At the optB88-vdW level, Fe1 Mn3 (Pm-3m) (remark: doubtful) shows a cell volume (Z = 1) of 42.23 Å³.
According to r²SCAN, Hg4 S3 Se1 (Pmn21) has a cell volume of 430.4 Å³ and a number of formula units Z of 2.
According to r²SCAN, Hf2ON2 (P1) has a cell volume (40 atoms) of 508.0 Å³.
At the r²SCAN level, Sc5PdIn4 (P4/mmm) shows a cell volume of 215.0 Å³, a number of atoms in the cell of 10 and a volume per atom of 21.50 Å³.
At the BEEF-vdW level, YPd5S (P4/mmm) shows a cell volume (7 atoms) of 121.3 Å³.
At the r²SCAN level, Li1 Rh1 Te4 (P21/c) shows a cell volume (12 atoms) of 298.7 Å³ and a volume per atom of 24.89 Å³.
At the HSE06 level, In3 Ru1 (P42/mnm) shows a cell volume (Z = 4) of 357.0 Å³.
At the HISS level, Cd3 S2 Se1 (Imm2) shows a cell volume (Z = 2) of 313.7 Å³.
At the PET-MAD-S 1.6 (machine-learned potential) level, Bi4 Ga2 In5 P3 (R3m) shows a cell volume (hexagonal axes) of 1304 Å³, a number of atoms in the cell of 42 and a volume per atom of 31.05 Å³.
According to SevenNet-0 (machine-learned potential), Al1 In1 O6 Sc2 (R3) has a cell volume (hexagonal axes) of 342.1 Å³, a number of atoms in the cell of 30 and a volume per atom of 11.40 Å³.
At the PBEsol level, La1 Na1 O6 Zr2 (Imm2) shows a cell volume of 267.2 Å³, a number of formula units Z of 2 and a volume per atom of 13.36 Å³.
At the SevenNet-0 (machine-learned potential) level, Sc2InBN4 (P4/mmm) shows a cell volume of 90.72 Å³ and a number of formula units Z of 1.
At the rev-vdW-DF2 level, In1 Ni2 Ti1 (Fm-3m) shows a cell volume of 225.0 Å³ and a number of atoms in the cell of 16.
At the r²SCAN level, Bi3 Cu8 In6 Sb1 Sn6 (Pm) shows a cell volume (Z = 1) of 539.6 Å³ and a volume per atom of 22.48 Å³.
At the Tersoff (force field) level, hexagonal diamond Si shows a cell volume (4 atoms) of 80.14 Å³.
According to HSE06, Ag2 Be1 Se4 Ti1 (I-4) has a cell volume (Z = 2) of 375.0 Å³.